Computed values

Co3Ni2Cu2 (R3m) by EAM (force field) => unit cell volume (hexagonal axes, 21 atoms) 236.6 Å³, volume per atom 11.27 Å³
BaSrPd2Ag (C2) by GAM => volume of the unit cell 288.6 Å³, number of formula units Z 2, volume per atom 28.86 Å³
Ag3AsS4 (I-42m) by r2SCAN+rVV10 => unit cell volume 357.4 Å³, number of formula units Z 2
W4Cr (R-3m) by DFT-PBEsol => unit cell volume (hexagonal axes, Z = 3) 223.1 Å³
K2LiAlP2 (Ibam) by r2SCAN-L => volume of the unit cell (Z = 4) 541.4 Å³
Cr2Cu5Ga3 (P2_1/m) by DFT-r2SCAN => volume of the conventional unit cell (60 atoms) 776.4 Å³
Sr2ZrTiO6 (Fm-3m) by LDA+U => unit cell volume 509.2 Å³, number of formula units Z 4, volume per atom 12.73 Å³
AgInS2 (C2/m) by PBE0 => cell volume (8 atoms) 193.2 Å³, volume per atom 24.16 Å³
B3 silver(I) bromide by PET-MAD-S 1.6+D3(BJ) (machine-learned potential) => conventional cell volume (8 atoms) 238.5 Å³
NbRuGe (P-6m2) by DFT-PBEsol => unit cell volume 45.29 Å³, number of formula units Z 1
W2Ru5Co (Amm2) by HSEsol+SOC => cell volume V 210.8 Å³, number of atoms in the cell 16
hexagonal cadmium(II) sulfide by DFT-r2SCAN (remark: doubtful) => unit-cell volume (4 atoms) 101.9 Å³, volume per atom 25.47 Å³